PBEsol predicts that K$_{2}$Na$_{2}$TiTe$_{4}$ (C222) ((100) in-plane biaxial strain of +2%, no out-of-plane cell relaxation) has a theoretical energy band gap of 1.22 eV.
r2SCAN+U gives CuPd$_{3}$O$_{6}$ (P1) an avg. Bader vol. (Cu) of 9.9 Å³, an avg. Bader vol. (Pd) of 12.2 Å³ and an avg. Bader vol. (O) of 11.1 Å³.
HSE06 gives HfCu$_{5}$Al$_{4}$ (P4/mmm) a ΔE$_{f}$ of -0.18 eV atom⁻¹.
AMSET without the carriers' screening of phonons (r2SCAN's bands fitted to HSE06's, with spin-orbit coupling) gives CuHg$_{2}$AlS$_{4}$ (I$\bar{4}$) an AMSET electron drift mobility at T = 600 K of 77 cm2/V·s, an AMSET power factor at 600 K and optimal electron doping of 3.4 μW/(cm K²), an n-type Seebeck coefficient S (10¹⁹ cm⁻³, 600 K, AMSET) of -175 uV/K, a ZT at optimal n-type doping (T = 600 K, assumed κ$_{L}$) of 0.17, an AMSET-calculated n-type mobility at 600 K along the axis with the second-highest mobility of 80 cm2/V·s and a Fröhlich scattering rate for electrons in the pristine material at 600 K of 116.1 per ps.